DFT results

## Si2BP [I-42d]
HSE06 results
computed direct gap Eg^dir: 0.95 eV

## monoclinic MnSrS2 [P21/c, monoclinic]
HSE06 results
computed direct gap Eg^dir: 3.23 eV

## monoclinic PaPbK2S4 [P2/m, monoclinic]
HSE06 results
computed direct gap Eg^dir: 2.14 eV

## Ca3GaSb3 [Pnma]
HSE06 results
computed direct gap Eg^dir: 0.18 eV
computed band gap with SOC: 0.00 eV

## rhombohedral CsSbO3 [R-3, rhombohedral]
HSE06 results
computed direct gap Eg^dir: 4.59 eV

## monoclinic CaFrPS4 [P21/m, monoclinic]
r²SCAN+rVV10 results
computed direct gap Eg^dir: 3.07 eV
computed band gap with SOC: 2.98 eV
computed direct band gap with SOC: 3.07 eV

## TlPuBr5 [C2/c]
HSE06 results
computed direct gap Eg^dir: 1.71 eV

## Tl2ThPuSe4 [P2/m]
HSE06 results
computed direct gap Eg^dir: 0.33 eV

## rhombohedral Np3MnRb2S8 [R3m, rhombohedral]
HSE06 results
computed direct gap Eg^dir: 2.13 eV

## orthorhombic K3EuB2O6 [Pnnm, orthorhombic]
HSE06 results
computed direct gap Eg^dir: 2.84 eV

## trigonal RuHgKBr6 [P312, trigonal]
HSE06 results
computed direct gap Eg^dir: 1.67 eV

## tetragonal Mg3SrSiN4 [P42/m, tetragonal]
r²SCANh results
computed direct gap Eg^dir: 3.94 eV
calculated density: 3.65 g/cc
signed distance to the hull of all other phases (positive above): 14 meV per atom

## Li4HgSb2 [R-3m]
HSE06 results
computed direct gap Eg^dir: 1.56 eV
computed band gap with SOC: 0.75 eV
computed direct band gap with SOC: 1.38 eV

## Cu2AuPSe4 [I-42m]
HSE06 results
computed direct gap Eg^dir: 0.74 eV

## α-dibarium pyrophosphate
HSE06 results
computed direct gap Eg^dir: 6.97 eV

## trigonal UHgLiCl6 [P312, trigonal]
HSE06 results
computed direct gap Eg^dir: 1.59 eV

## monoclinic C5H6ClCrNO3 [Cc, monoclinic]
HSE06 results
computed direct gap Eg^dir: 4.22 eV
computed band gap with SOC: 4.22 eV

## monoclinic In5TlS6 [P21/m, monoclinic]
HSE06 results
computed direct gap Eg^dir: 1.73 eV

## cubic Be3Mg2Cs2F12 [P213, cubic]
HSE06 results
computed direct gap Eg^dir: 9.96 eV

## KLaI4 [P2/m]
HSE06 results
computed direct gap Eg^dir: 3.38 eV
computed band gap with SOC: 3.12 eV
computed direct band gap with SOC: 3.12 eV

## trigonal Ga5AgBa7Se15 [P31c, trigonal]
r²SCAN+rVV10 results
computed direct gap Eg^dir: 2.56 eV

## monoclinic dibismuth triselenide [C2/m, monoclinic]
HSE06 results
computed direct gap Eg^dir: 0.88 eV
measured: Bi2Se3 (tetradymite, R-3m): band gap = 0.27 eV (298 K)

## trigonal VBiCsCl6 [P312, trigonal]
HSE06 results
computed direct gap Eg^dir: 3.22 eV
computed band gap with SOC: 2.16 eV

## orthorhombic Tm2SrS4 [Pnma, orthorhombic]
HSE06 results
remark: 4f levels left out
computed direct gap Eg^dir: 2.73 eV